First-principles data

compound, symmetry, theory, result
chalcopyrite-type CuPN₂, -, PET-OMat-S+D3(BJ) (machine-learned potential), unit cell volume 151.9 Å³; number of atoms in the cell 16
GaClF₂, "P-1, no. 2", HSE06+D3, unit cell volume (Z = 4) 285.9 Å³
InAlO₃, "R-3c, no. 167", DFT (LDA), unit cell volume (hexagonal axes) 291.3 Å³; number of atoms in the cell 30; volume per atom 9.709 Å³
Tb₃Cu₄Sn₂Ge₂, "Immm, no. 71", DFT-r2SCAN, unit cell volume (Z = 2) 417.8 Å³
CdP₄ (cadmium tetraphosphide), "P4₁2₁2, no. 92", PET-OMat-S (machine-learned potential), unit cell volume 419.9 Å³; number of formula units Z 4; volume per atom 21.00 Å³
Cd₄SSe₂Te, "I-42m, no. 121", r2SCAN-L, unit cell volume (16 atoms) 477.1 Å³; volume per atom 29.82 Å³
FeInO₃, "Pnma, no. 62", DFT-r2SCAN, unit cell volume (Z = 4) 215.6 Å³
Cs₅CuO₂Se, "P4/mmm, no. 123", r2SCAN+rVV10, unit cell volume (Z = 1) 316.6 Å³
Hf₂Fe, "Fd-3m, no. 227", DFT-r2SCAN, unit cell volume 1760 Å³; number of atoms in the cell 96
Ge4S7Se, R3m, PET-MAD-S 1.6 (machine-learned potential), unit cell volume (hexagonal axes) 716.2 Å³; number of formula units Z 3; volume per atom 19.90 Å³
Mg3CdS4, Pmmm, r2SCAN+rVV10, unit cell volume (8 atoms) 145.7 Å³
CdH2Se2O8, P21/c, DFT-r2SCAN, unit cell volume 708.8 Å³; number of formula units Z 4